Computed values

crystal & space group & method & result \\
\hline
rock-salt TbAs & - & DFT-r2SCAN & unscreened plasma frequency 2.04 eV; r.m.s. Fermi speed 6.86 ×10⁵ m/s; interconnect figure of merit ρλ 83.0 ×10⁻¹⁶ Ω m² \\
KTl$_2$CuCl$_5$ & Ibam & r2SCAN+rVV10 & theoretical minimum direct band gap 0.22 eV; theoretical band gap including spin-orbit coupling 0.16 eV \\
Y$_4$Ti$_3$GeO$_{14}$ & R$\bar{3}$m & DFT-r2SCAN & ΔE$_f$ -3.45 eV atom⁻¹ \\
CaAgZn$_2$ & Cmcm & DFT-r2SCAN & second-order elastic constant C$_{44}$ 20.7 GPa; second-order elastic constant C$_{55}$ 27.3 GPa; second-order elastic constant C$_{66}$ 15.1 GPa \\